Calculated properties

Na3BP2 (P21/c), B-on-P antisite defect, on the 4e position, fractional coordinates 0.45, 0.06, 0.73 by HSE -> (-1/0) defect level above the top of the valence band 1.35 eV, (-1/0) defect level below the bottom of the conduction band 1.26 eV, (-2/-1) defect level above the top of the valence band 2.00 eV, (-2/-1) defect level below the bottom of the conduction band 0.61 eV
NaLiB2N2H10 (P-1), S-for-N substitution, crystallographic site 2i, (x, y, z) = (0.11, 0.76, 0.14) by HSE -> (-1/+1) defect level above the top of the valence band 3.92 eV, (-1/+1) defect level below the bottom of the conduction band 1.64 eV
a-Si2N2O, In-for-Si substitution, averaged over sites by HSE (remark: this method failed its lab check in oxides; a learned potential made the glass) -> (-1/0) defect level above the top of the valence band 0.78 eV, (-1/0) defect level below the bottom of the conduction band 3.91 eV
Cu2InGaTe2Se2 (C2), F-for-Se substitution by r2SCAN+rVV10 with HSE06 band edges -> (-1/+1) defect level above the top of the valence band 0.58 eV, (-1/+1) defect level below the bottom of the conduction band 0.40 eV
ε-indium sulfide, native S interstitial by HSE (remark: further charges may be stable) -> (+2/+4) defect level above the top of the valence band 0.63 eV, (+2/+4) defect level below the bottom of the conduction band 0.77 eV, (0/+2) defect level above the top of the valence band 1.12 eV, (0/+2) defect level below the bottom of the conduction band 0.27 eV
MgSiO3 (Pbca), F on O's site, site 8c at 0.19 0.57 0.98 by HSE -> (-1/+1) defect level above the top of the valence band 5.60 eV, (-1/+1) defect level below the bottom of the conduction band 1.17 eV
hexagonal lanthanum oxide, N in an interstitial position by r2SCAN with HSE06 band edges (remark: further charges may be stable) -> (-1/0) defect level above the top of the valence band 2.46 eV, (-1/0) defect level below the bottom of the conduction band 2.83 eV, (-3/-1) defect level above the top of the valence band 3.54 eV, (-3/-1) defect level below the bottom of the conduction band 1.74 eV
corundum (alumina), Fe-for-Al substitution by HSE -> (-2/-1) defect level above the top of the valence band 7.59 eV, (-2/-1) defect level below the bottom of the conduction band 0.50 eV
Ca6SnO8 (Fm-3m), native Ca interstitial by r2SCAN with HSE06 band edges (remark: further charges may be stable) -> (0/+2) defect level above the top of the valence band 4.25 eV, (0/+2) defect level below the bottom of the conduction band 0.65 eV
C9H5N3 (P21/c), H vacancy, site 4e at 0.16 0.6 0.57 by HSE -> (0/+1) defect level above the top of the valence band 1.51 eV, (0/+1) defect level below the bottom of the conduction band 1.61 eV
Ag2GaAlSe4 (I-4), Se vacancy by HSE -> (0/+2) defect level above the top of the valence band 0.68 eV, (0/+2) defect level below the bottom of the conduction band 1.20 eV, (-1/0) defect level above the top of the valence band 1.57 eV, (-1/0) defect level below the bottom of the conduction band 0.31 eV
palladium iodate (Pbca), F-for-O substitution, on the 8c site with fractional coordinates (0.24, 0.72, 0.29) by r2SCAN+rVV10 with HSE06 band edges -> (0/+1) defect level above the top of the valence band 1.28 eV, (0/+1) defect level below the bottom of the conduction band 1.57 eV, (-1/0) defect level above the top of the valence band 1.60 eV, (-1/0) defect level below the bottom of the conduction band 1.25 eV
BaGa4O7 (Pmn21), native O interstitial by r2SCAN with HSE06 band edges (remark: further charges may be stable) -> (0/+1) defect level above the top of the valence band 1.70 eV, (0/+1) defect level below the bottom of the conduction band 2.88 eV, (-2/0) defect level above the top of the valence band 2.46 eV, (-2/0) defect level below the bottom of the conduction band 2.12 eV
rutile tin dioxide (P42/mnm), Sn vacancy paired with an O vacancy by HSE (remark: v_O–v_Sn can rearrange into a lower defect) -> (-2/-1) defect level above the top of the valence band 1.93 eV, (-2/-1) defect level below the bottom of the conduction band 0.91 eV
Cu2MgSiSeS3 (Cm), N on Se's site by DD-RSH-CAM (remark: further charges may be stable) -> (-1/0) defect level above the top of the valence band 1.35 eV, (-1/0) defect level below the bottom of the conduction band 2.02 eV
a-HfSiO4, electrons trapped by the film itself, averaged over sites by r²SCAN (remark: the same calculation in HSE06 failed its lab check; a learned potential made the glass) -> (-1/0) defect level above the top of the valence band 4.47 eV, (-2/-1) defect level above the top of the valence band 4.39 eV, (-2/0) defect level above the top of the valence band 4.43 eV
chalcopyrite-type zinc tin phosphide, P-on-Zn antisite defect by DD-RSH-CAM -> (-1/0) defect level above the top of the valence band 1.42 eV, (-1/0) defect level below the bottom of the conduction band 0.33 eV
SrVO2(SeO3)F (Pbca), Cl-for-O substitution, on the 8c site with fractional coordinates (0.13, 0.61, 0.39) by r2SCAN with HSE06 band edges -> (0/+1) defect level above the top of the valence band 3.09 eV, (0/+1) defect level below the bottom of the conduction band 1.40 eV, (-1/0) defect level above the top of the valence band 3.51 eV, (-1/0) defect level below the bottom of the conduction band 0.97 eV
tetragonal yttrium oxyfluoride, vanadium-for-Y substitution by HSE -> (-2/-1) defect level above the top of the valence band 5.81 eV, (-2/-1) defect level below the bottom of the conduction band 0.83 eV, (-3/-2) defect level above the top of the valence band 6.44 eV, (-3/-2) defect level below the bottom of the conduction band 0.20 eV
Sr2ZnP2 (Cmc21), O on P's site, site 4a at 0 0.44 0.8 by HSE -> (0/+1) defect level above the top of the valence band 1.37 eV, (0/+1) defect level below the bottom of the conduction band 0.18 eV, (-1/0) defect level above the top of the valence band 1.40 eV, (-1/0) defect level below the bottom of the conduction band 0.15 eV
Rb5LiO2Te (P4/mmm), Mg-for-Li substitution by r2SCAN+rVV10 with HSE06 band edges -> (0/+1) defect level above the top of the valence band 1.18 eV, (0/+1) defect level below the bottom of the conduction band 0.77 eV
BaSi(PO4)2 (C2/m), Mn on Si's site by r2SCAN with HSE06 band edges -> (-1/0) defect level above the top of the valence band 3.27 eV, (-1/0) defect level below the bottom of the conduction band 4.12 eV, (-2/-1) defect level above the top of the valence band 4.95 eV, (-2/-1) defect level below the bottom of the conduction band 2.45 eV
Y3CuGeSe7 (P63), Cr-for-Cu substitution by HSE -> (+1/+2) defect level above the top of the valence band 0.88 eV, (+1/+2) defect level below the bottom of the conduction band 1.18 eV
silicon, S on a lattice site paired with S on a lattice site by HSE -> (+1/+2) defect level above the top of the valence band 0.78 eV, (+1/+2) defect level below the bottom of the conduction band 0.36 eV, (0/+1) defect level above the top of the valence band 1.02 eV, (0/+1) defect level below the bottom of the conduction band 0.12 eV
IGZO (P2/m), N-for-O substitution paired with a N-for-O substitution, ordered arrangement of the alloy atoms by PBE0 -> (+1/+2) defect level above the top of the valence band 2.43 eV, (-1/+1) defect level above the top of the valence band 2.53 eV, (-2/-1) defect level above the top of the valence band 2.72 eV
strontium orthogermanate (Pna21), O vacancy, Wyckoff site 4a, x = 0.25, y = 0.51, z = 0.36 by HSE (remark: further charges may be stable) -> (0/+2) defect level above the top of the valence band 3.03 eV, (0/+2) defect level below the bottom of the conduction band 2.44 eV
H-type La2Si2O7 (P-1), interstitial O by r2SCAN with HSE06 band edges -> (+1/+2) defect level above the top of the valence band 0.50 eV, (+1/+2) defect level below the bottom of the conduction band 6.34 eV, (0/+1) defect level above the top of the valence band 1.23 eV, (0/+1) defect level below the bottom of the conduction band 5.61 eV, (-2/0) defect level above the top of the valence band 2.49 eV, (-2/0) defect level below the bottom of the conduction band 4.35 eV
SnTe3O8 (Ia-3), Sb-for-Te substitution by HSE -> (0/+1) defect level above the top of the valence band 1.33 eV, (0/+1) defect level below the bottom of the conduction band 3.32 eV, (-1/0) defect level above the top of the valence band 1.53 eV, (-1/0) defect level below the bottom of the conduction band 3.12 eV
magnesium silicon phosphide (Pna21), As-for-Si substitution by DD-RSH-CAM -> (0/+1) defect level above the top of the valence band 1.69 eV, (0/+1) defect level below the bottom of the conduction band 1.04 eV, (-1/0) defect level above the top of the valence band 2.07 eV, (-1/0) defect level below the bottom of the conduction band 0.65 eV
a-Ta2O5, C in an interstitial position, averaged over sites by HSE (remark: this method failed its lab check; a learned potential made the glass) -> (+3/+4) defect level above the top of the valence band 4.05 eV, (+3/+4) defect level below the bottom of the conduction band 0.83 eV, (+2/+3) defect level above the top of the valence band 2.04 eV, (+2/+3) defect level below the bottom of the conduction band 2.84 eV, (+1/+2) defect level above the top of the valence band 4.00 eV, (+1/+2) defect level below the bottom of the conduction band 0.88 eV
AgAlO2 (Pna21), Ti on Al's site by HSE -> (0/+1) defect level above the top of the valence band 2.32 eV, (0/+1) defect level below the bottom of the conduction band 0.07 eV
HfO2 (Pca21), Ti on Hf's site next to interstitial H by HSE (remark: some electrons of Ti_Hf–H_i(-6) may be the host's own; Ti_Hf–H_i(-6) may not be converged) -> (-6/-3) defect level above the top of the valence band 5.91 eV, (-6/-3) defect level below the bottom of the conduction band 0.17 eV